DFT results

Crystal  Space group  Functional  Remark  Result
double perovskite NaCa₂IO₆  -  r2SCAN  -  cell volume 253.6 Å³; number of formula units Z 2
CoF₃  R-3c, rhombohedral  PET-OMat-S (machine-learned potential)  not the ground state  unit-cell volume (hexagonal axes) 299.6 Å³; number of atoms in the cell 24
PdPt3Sn4  Pm  rMS-RPBEl  -  cell volume V 155.0 Å³; number of atoms in the cell 8
TiTa₄Mo  P-1, triclinic  PET-OMat-S (machine-learned potential)  -  volume of the unit cell 105.8 Å³; number of formula units Z 1
InSnGeTe  P-3m1  r²SCAN+rVV10  -  unit cell volume (Z = 2) 257.2 Å³
YScGa₂O₆  R3, rhombohedral  revPBE  -  unit-cell volume (hexagonal axes, Z = 3) 356.5 Å³; volume per atom 11.88 Å³
rock-salt CaSe  Fm-3m, cubic  SCAN  -  volume of the conventional unit cell 208.7 Å³; number of atoms in the cell 8
PdCu₂Zn  P4/mmm, tetragonal  r2SCAN  -  cell volume 51.04 Å³; number of formula units Z 1
NbMoRu  P4/nmm, tetragonal  r2SCAN  -  cell volume 95.28 Å³; number of atoms in the cell 6
Y₂PdPt₃Ga₄  P-4m2, tetragonal  r2SCAN  -  volume of the conventional unit cell 183.0 Å³; number of atoms in the cell 10
Hf3PtS8  P2/m  rVV10  -  cell volume V 264.2 Å³; number of atoms in the cell 12
BaMgBiF  P4/nmm, tetragonal  PBEsol  -  cell volume (Z = 2) 208.6 Å³; volume per atom 26.08 Å³
B2 CoGa  -  r2SCAN  -  conventional cell volume (2 atoms) 23.00 Å³
CeSb  Fm-3m  r2SCAN  -  cell volume 273.3 Å³; number of atoms in the cell 8; volume per atom 34.16 Å³
fcc Pt  -  vdW-DF-cx  -  cell volume (4 atoms) 60.81 Å³
SrMg₃S₄  Cmmm, orthorhombic  MACE-MPA-0 (machine-learned potential)  -  cell volume V (16 atoms) 324.8 Å³